{"compound": "ZnInCl3", "space_group": "P1", "method": "r²SCAN+rVV10 shifted to the HSE06 gap", "onset of direct absorption at 1 per μm [eV]": 3.99, "theoretical onset above band gap [eV]": 0.05, "onset of direct absorption at 10 per μm [eV]": 4.31, "direct absorption at 589 nm [per μm]": 0.00, "efficiency of an ideal solar cell 0.5 μm thick by direct absorption [%]": 0.0}
{"compound": "CsBe2NpCl8", "space_group": "R-3", "method": "r²SCAN+rVV10 shifted to the HSE06 gap", "onset of direct absorption at 1 per μm [eV]": 5.16, "theoretical onset above band gap [eV]": 1.28, "onset of direct absorption at 10 per μm [eV]": 5.30, "direct absorption at 589 nm [per μm]": 0.00, "efficiency of an ideal solar cell 0.5 μm thick by direct absorption [%]": 0.0}
{"compound": "samarium tribromide", "space_group": "#63", "method": "r²SCAN+rVV10 shifted to the HSE06 gap", "remark": "4f levels left out", "onset of direct absorption at 1 per μm [eV]": 4.39, "theoretical onset above band gap [eV]": 0.71, "onset of direct absorption at 10 per μm [eV]": 4.87, "direct absorption at 589 nm [per μm]": 0.00, "efficiency of an ideal solar cell 0.5 μm thick by direct absorption [%]": 0.0}
{"compound": "C₂₉H₃₃BNO₂P", "space_group": "#1", "method": "r²SCAN+rVV10 shifted to the HSE06 gap", "onset of direct absorption at 1 per μm [eV]": 4.43, "theoretical onset above band gap [eV]": 0.04, "onset of direct absorption at 10 per μm [eV]": 5.19, "direct absorption at 589 nm [per μm]": 0.00, "efficiency of an ideal solar cell 0.5 μm thick by direct absorption [%]": 0.0}